We ran r2SCAN on BaCaMg2Rh [P4/mmm] and found that its quadrupole coupling size (Ca) is 4.68 MHz, its highest NQR line (Ca) is 1.00 MHz, its field gradient Vzz (Mg) is -2.99 ×10²¹ V/m², its quadrupole coupling size (Mg) is 14.4 MHz and its highest NQR line (Mg) is 4.29 MHz.
We ran r2SCAN on BaNiNp2S4 [Cmcm] and found that its quadrupole coupling size (Ni) is 9.19 MHz and its highest NQR line (Ni) is 4.60 MHz.
We ran r2SCAN on langasite-type BTGS and found that its quadrupole coupling size (Ga) is 28.4 MHz, its highest NQR line (Ga) is 14.2 MHz, its field gradient Vzz (Ta) is -11.8 ×10²¹ V/m², its field gradient's asymmetry (Ta) is 0.00, its quadrupole coupling size (Ta) is 907 MHz and its highest NQR line (Ta) is 194 MHz.
When ordered Y₃AsTe₁.₅S₀.₅ [C2/m] is calculated with r2SCAN+rVV10, the quadrupole coupling size (S) is 1.25 MHz and the highest NQR line (S) is 0.680 MHz.
We ran r2SCAN on Al₃Cu₂Hf₂NiTi [Amm2] and found that its quadrupole coupling size (Ti) is 21.5 MHz, its highest NQR line (Ti) is 4.50 MHz, its field gradient Vzz (Ni) is -3.65 ×10²¹ V/m², its field gradient's asymmetry (Ni) is 0.10, its quadrupole coupling size (Ni) is 14.3 MHz and its highest NQR line (Ni) is 7.16 MHz.
We ran r2SCAN on B₂Ca₃IrNi₆ [R3̄m] and found that its quadrupole coupling size (B) is 0.419 MHz and its highest NQR line (B) is 0.210 MHz.
When ordered Cu₃In₀.₅Al₀.₅ [Pmm2] is calculated with r2SCAN, the quadrupole coupling size (Al) is 1.56 MHz and the highest NQR line (Al) is 0.462 MHz.
We ran r2SCAN+U on Bi₂CaMnO₆ [R3] and found that its quadrupole coupling size (Mn) is 4.67 MHz and its highest NQR line (Mn) is 1.40 MHz.
We ran r2SCAN on Mg₃Pd₂PtSc₃ [P6̄2m] and found that its quadrupole coupling size (Mg) is 3.53 MHz, its highest NQR line (Mg) is 1.05 MHz, its field gradient Vzz (Pd) is 1.47 ×10²¹ V/m², its field gradient's asymmetry (Pd) is 0.00, its quadrupole coupling size (Pd) is 23.4 MHz and its highest NQR line (Pd) is 7.03 MHz.
We ran r2SCAN on AsCa₂Pt₃ [R3̄m] and found that its quadrupole coupling size (As) is 75.6 MHz and its highest NQR line (As) is 37.8 MHz.
When La2Cu2Si [Cmmm] is calculated with r2SCAN, the quadrupole coupling size (Cu) is 34.9 MHz, the highest NQR line (Cu) is 18.0 MHz, the field gradient Vzz (Si) is 1.07 ×10²¹ V/m² and the field gradient's asymmetry (Si) is 0.45.
We ran r2SCAN+rVV10 on BaCeCuS₂Te [Cmcm] and found that its quadrupole coupling size (S) is 8.31 MHz and its highest NQR line (S) is 4.17 MHz.